Calculated properties

Task: estimate the r2SCAN with spin–orbit coupling result for electrons in Mg2AsPO7 in Cm.
Answer: Seebeck coefficient (1e+18 cm⁻³ doping, 900 K) -552 μV/K, Seebeck coefficient (1e+19 cm⁻³ doping, 900 K) -355 μV/K and Seebeck coefficient (1e+20 cm⁻³ doping, 900 K) -170 μV/K

Task: estimate the r2SCAN with spin–orbit coupling result for electron transport in C3H9Li2NO7S in P-1 (remark: The electrons are so heavy that they may hop rather than move in bands, which the calculation assumes).
Answer: Seebeck coefficient (1e+18 cm⁻³ doping, 900 K) -750 μV/K, Seebeck coefficient (1e+19 cm⁻³ doping, 900 K) -552 μV/K, Seebeck coefficient (1e+20 cm⁻³ doping, 900 K) -352 μV/K and Seebeck coefficient (1e+21 cm⁻³ doping, 900 K) -146 μV/K

Task: estimate the HSE06 with spin–orbit coupling result for electrons in ZnIn2TeSe3 in P1.
Answer: Seebeck coefficient (1e+18 cm⁻³ doping, 900 K) -403 μV/K, Seebeck coefficient (1e+19 cm⁻³ doping, 900 K) -216 μV/K and Seebeck coefficient (1e+20 cm⁻³ doping, 900 K) -92 μV/K

Task: estimate the HSE06 with spin–orbit coupling result for electron transport in TiCu2S3 in C2/m.
Answer: Seebeck coefficient (1e+18 cm⁻³ doping, 900 K) -435 μV/K, Seebeck coefficient (1e+19 cm⁻³ doping, 900 K) -478 μV/K, Seebeck coefficient (1e+20 cm⁻³ doping, 900 K) -284 μV/K and Seebeck coefficient (1e+21 cm⁻³ doping, 900 K) -90 μV/K

Task: estimate the HSE06 with spin–orbit coupling result for hole carriers in PbAg2O2 in C2/c.
Answer: Seebeck coefficient (1e+18 cm⁻³ doping, 900 K) 755 μV/K, Seebeck coefficient (1e+19 cm⁻³ doping, 900 K) 557 μV/K, Seebeck coefficient (1e+20 cm⁻³ doping, 900 K) 360 μV/K and Seebeck coefficient (1e+21 cm⁻³ doping, 900 K) 169 μV/K

Task: estimate the HSE06 with spin–orbit coupling result for hole carriers in AuAsS in Pca21.
Answer: Seebeck coefficient (1e+18 cm⁻³ doping, 900 K) 325 μV/K, Seebeck coefficient (1e+19 cm⁻³ doping, 900 K) 477 μV/K, Seebeck coefficient (1e+20 cm⁻³ doping, 900 K) 288 μV/K and Seebeck coefficient (1e+21 cm⁻³ doping, 900 K) 105 μV/K

Q: What does r2SCAN with spin–orbit coupling give for holes in Sr3Rh8B6 in Fmmm (remark: The undoped crystal's own electrons and holes change the coefficient by 10 μV/K or more up to 10²¹ per cm³ at 300 K, up to 10²¹ at 600 K and up to 10²¹ at 900 K, and the second set's often at heavier doping and lower temperature too. Those values, of which some even have their sign reversed, hang on the overlap, and on giving electrons and holes the same relaxation time. r2SCAN can close a real gap. HSE06 gives these bands no gap)?
A: The Seebeck coefficient (1e+18 cm⁻³ doping, 900 K) is 2 μV/K, the Seebeck coefficient (1e+19 cm⁻³ doping, 900 K) is 2 μV/K, the Seebeck coefficient (1e+20 cm⁻³ doping, 900 K) is 2 μV/K and the Seebeck coefficient (1e+21 cm⁻³ doping, 900 K) is -4 μV/K.

Q: What does r2SCAN with spin–orbit coupling give for hole carriers in Pb3Li8 in R-3m (remark: The undoped crystal's own electrons and holes change the coefficient by 10 μV/K or more up to 10²⁰ per cm³ at 300 K, up to 10²¹ at 600 K and up to 10²¹ at 900 K, and the second set's often at heavier doping and lower temperature too. Those values hang on the overlap, and on giving electrons and holes the same relaxation time. r2SCAN can close a real gap. HSE06 gives these bands no gap)?
A: The Seebeck coefficient (1e+18 cm⁻³ doping, 900 K) is 6 μV/K, the Seebeck coefficient (1e+19 cm⁻³ doping, 900 K) is 6 μV/K and the Seebeck coefficient (1e+20 cm⁻³ doping, 900 K) is 6 μV/K.